triclinic nickel(II) metavanadate
functional: PBEsol
unit-cell volume (27 atoms): 283.1 Å³

Al4P3As (P-4m2)
functional: MACE-MPA-0 (machine-learned potential)
unit-cell volume: 170.3 Å³
number of formula units Z: 1

SrBiBS4 (C2/m)
functional: r²SCAN+rVV10
unit cell volume (Z = 4): 645.7 Å³

Na2BeGeAs2 (P3m1)
functional: LDA
unit cell volume (6 atoms): 122.0 Å³
volume per atom: 20.33 Å³

SrZnF4 (strontium zinc fluoride) (P4/mmm)
functional: PBEsol
unit-cell volume: 78.07 Å³
number of atoms in the cell: 6

Hf3NiIr2Al3 intermetallic (P-62m)
functional: r2SCAN
unit cell volume (Z = 1): 147.9 Å³

MgAs2O5 (P-1)
functional: r2SCAN
cell volume: 233.1 Å³
number of formula units Z: 2

ZrCu4Al intermetallic (F-43m)
functional: PBEsol
cell volume (24 atoms): 325.8 Å³

Ta4Cr3Pt5 intermetallic (Amm2)
functional: PBE
unit cell volume (Z = 2): 376.1 Å³

Ca2LuSbO6 (R3)
functional: r²SCANh
cell volume (hexagonal axes, 30 atoms): 390.9 Å³

Li7O2 (P-3m1)
functional: r2SCAN
unit cell volume: 106.3 Å³
number of atoms in the cell: 9

HgGaAlGeAs4 (P222)
functional: r2SCAN
unit cell volume (Z = 1): 192.7 Å³
volume per atom: 24.09 Å³

MnIrGe2 (manganese iridium germanide) (P2_1)
functional: r2SCAN
conventional cell volume: 116.8 Å³
number of formula units Z: 2
volume per atom: 14.60 Å³

LiPt intermetallic (P-6m2)
functional: PBE
unit cell volume (Z = 1): 27.88 Å³

olivine lithium iron(II) phosphate
functional: vdW-DF3-opt2
unit cell volume: 287.8 Å³
number of atoms in the cell: 28

TaNbN2 (tantalum niobium nitride) (Pmma)
functional: TM
unit cell volume: 84.81 Å³
number of formula units Z: 2

B11 TiAg (P4/nmm)
functional: r2SCAN
volume of the unit cell (4 atoms): 68.52 Å³

Fe3CoB4 (Imm2)
functional: MACE-MPA-0 (machine-learned potential)
volume of the conventional unit cell: 124.3 Å³
number of atoms in the cell: 16

In8As7Sb (P-4m2)
functional: SevenNet-0 (machine-learned potential)
volume of the conventional unit cell: 487.8 Å³
number of formula units Z: 1
volume per atom: 30.49 Å³

Y4InGaN2 (yttrium indium gallium nitride) (P-6m2)
functional: PET-OMat-S (machine-learned potential)
cell volume: 164.5 Å³
number of atoms in the cell: 8

wurtzite ZnS (P63mc)
functional: PBE
conventional cell volume (4 atoms): 80.56 Å³

Bi6Cu3S10I (Pnma)
functional: SCAN
cell volume: 1924 Å³
number of atoms in the cell: 80

Ta3SI4Br3 (P3m1)
functional: r²SCAN+D3
unit-cell volume (11 atoms): 307.8 Å³

AuNi2Zn intermetallic (I-4m2)
functional: PET-OMat-S (machine-learned potential)
unit-cell volume: 105.7 Å³
number of atoms in the cell: 8

BaPd2SbBi (Pmm2)
functional: SevenNet-0 (machine-learned potential)
unit cell volume: 262.4 Å³
number of formula units Z: 2
volume per atom: 26.24 Å³

As2OSe2 (C2/m)
functional: r²SCAN+D3(BJ)
conventional cell volume: 416.7 Å³
number of atoms in the cell: 20
volume per atom: 20.84 Å³

nickel trialuminide (C2/m)
functional: MEAM (force field)
remark: doubtful: it relaxed to a cell whose proportions differ from the given one's by over 8%
unit cell volume: 113.0 Å³
number of atoms in the cell: 8

diniobium pentoxide (Pmmn)
functional: MACE-MPA-0+D3(BJ) (machine-learned potential)
cell volume V: 202.9 Å³
number of atoms in the cell: 14

copper dioxide (Immm)
functional: r2SCAN
volume of the conventional unit cell: 119.1 Å³
number of atoms in the cell: 12

Mg3ZnO4 (Cmmm)
functional: PBEsol
unit cell volume (16 atoms): 152.8 Å³

NaCa2Sb (sodium calcium antimonide) (R-3m)
functional: HSE06
unit cell volume (hexagonal axes, Z = 3): 484.3 Å³

Sc2GeMoO8 (I-4)
functional: PBEsol
volume of the conventional unit cell: 249.8 Å³
number of atoms in the cell: 24